According to DFT-r2SCAN, Gd7MnSc8O16 (R-3m) has a volume of the conventional unit cell (hexagonal axes) of 1638 Å³, a number of formula units Z of 3 and a volume per atom of 17.06 Å³.

According to SevenNet-l3i5 (machine-learned potential), NbTl3O4 (I-42m, No. 121) has a volume of the conventional unit cell of 380.8 Å³ and a number of atoms in the cell of 16.

At the rigid-ion Morse (force field) level, ordered Sn0.25Ge0.25Si0.5O2 (C2, No. 5) shows a volume of the conventional unit cell (24 atoms) of 402.0 Å³.

According to vdW-DF3-opt2, ZrNiBi (F-43m) has a volume of the conventional unit cell of 241.9 Å³ and a number of atoms in the cell of 12.

At the DFT-r2SCAN level, In2CoSc5 (Pbam, No. 55) shows a volume of the conventional unit cell of 343.7 Å³ and a number of atoms in the cell of 16.

According to DFT-HSE06, PtK2Te (Cmcm, No. 63) has a volume of the conventional unit cell of 539.5 Å³ and a number of formula units Z of 4.

According to DFT-r2SCAN, Bi3TlLi2S6 (C2/m, No. 12) has a volume of the conventional unit cell (24 atoms) of 583.4 Å³ and a volume per atom of 24.31 Å³.

According to optB86b-vdW, Hf3Se2 (I4/mmm) has a volume of the conventional unit cell of 209.3 Å³ and a number of atoms in the cell of 10.

At the SevenNet-0 (machine-learned potential) level, Cu2ZnSnS4 (I-42m) shows a volume of the conventional unit cell (Z = 2) of 325.8 Å³.

At the DFT (LDA) level, CoI3 (R-3, No. 148) shows a volume of the conventional unit cell (hexagonal axes) of 682.3 Å³ and a number of formula units Z of 6.

According to BLYP+D3(BJ), wurtzite cadmium selenide (P6_3mc, No. 186) has a volume of the conventional unit cell (4 atoms) of 116.3 Å³ and a volume per atom of 29.08 Å³.

According to DFT-r2SCAN, Ga4Co5V (P4/mmm, No. 123) has a volume of the conventional unit cell of 117.8 Å³ and a number of formula units Z of 1.

At the PET-OMAD-S (machine-learned potential) level, Cu2SrSi2 (Fmmm, No. 69) shows a volume of the conventional unit cell of 336.6 Å³ and a number of atoms in the cell of 20.

According to WC, Sn5C3Ge2 (I-4m2) has a volume of the conventional unit cell (Z = 2) of 419.2 Å³.

At the optB88-vdW level, LiAgCl2 (R-3m) shows a volume of the conventional unit cell (hexagonal axes, 12 atoms) of 235.8 Å³.

According to DFT-r2SCAN, NbAlN2 (P6_3/mmc, No. 194) has a volume of the conventional unit cell (8 atoms) of 75.52 Å³ and a volume per atom of 9.440 Å³.

At the GFN1-xTB (tight binding) level, In3Ga4AlP8 (Pm) shows a volume of the conventional unit cell of 374.6 Å³ and a number of formula units Z of 1.

According to DFT-r2SCAN, PdSc2Ge (P2_1/m, No. 11) has a volume of the conventional unit cell (8 atoms) of 153.5 Å³ and a volume per atom of 19.19 Å³.

At the DFT-PBEsol level, In2Au4Sb (R-3m, No. 166) shows a volume of the conventional unit cell (hexagonal axes) of 446.3 Å³ and a number of atoms in the cell of 21.

According to DFT-PBEsol, Rh3TaTi2 (P4/mmm, No. 123) has a volume of the conventional unit cell (6 atoms) of 88.26 Å³.

At the PBE+D3(BJ) level, NbMo2TiS8 (P3m1, No. 156) shows a volume of the conventional unit cell (12 atoms) of 213.8 Å³.

According to DFT-PBEsol, Pb3Zn (Fm-3m, No. 225) has a volume of the conventional unit cell (Z = 4) of 429.4 Å³ and a volume per atom of 26.84 Å³.

At the EAM (force field) level, Co2NiPd (Pmm2) shows a volume of the conventional unit cell of 48.66 Å³ and a number of formula units Z of 1.

At the r2SCAN+rVV10 level, Au3Be2AgO8 (P2_1/m, No. 11) shows a volume of the conventional unit cell (Z = 2) of 336.0 Å³.